Simulation summary

Ti5Cr in P-1, #2
functional: HSE06 hybrid DFT
softest optical mode frequency at q = 0 (negative if unstable): 114.3 cm^-1

Fe7PtN2 in Fm-3m, #225
functional: r2SCAN meta-GGA
plasma energy ħω_p: 2.69 eV
RMS Fermi velocity: 2.77 ×10⁵ m/s
resistivity–mean free path product (ρλ): 24.5 ×10⁻¹⁶ Ω m²
degree of transport spin polarisation: 60 %

SrHOF in P63mc, #186, sheared by +3% between the [1-100] and [11-20] axes
functional: HSE06 hybrid DFT
⟨dNN⟩: 1.717 Å
min. Sr–1NN distance: 2.464 Å
distance from strontium to the furthest atom in its first coordination sphere: 3.173 Å

GaSiTe3 in P-31m, #162
functional: r2SCAN+rVV10
ionisation energy I of the free-standing layer: 5.42 eV
1L electron affinity: 4.65 eV
overall nucleus-to-nucleus thickness of the 2D sheet: 3.57 Å
relaxation strain of the exfoliated layer: 0.0 %
bulk layer spacing d: 7.11 Å
shortest interatomic distance between layers: 4.07 Å